* Cu2MoCl6 (space group R3): r2SCAN+D3(BJ) unit cell volume (hexagonal axes) 588.7 Å³, number of formula units Z 3
* trigonal CsLuSe₂ (space group P3̄m1): vdW-DF2 unit cell volume 136.3 Å³, number of atoms in the cell 4
* olivine-type Ca₂SnS₄: r2SCAN+rVV10 unit cell volume (Z = 4) 739.5 Å³, volume per atom 26.41 Å³
* Ga3AlN2P2 (space group Cm): WC unit cell volume 252.4 Å³, number of atoms in the cell 16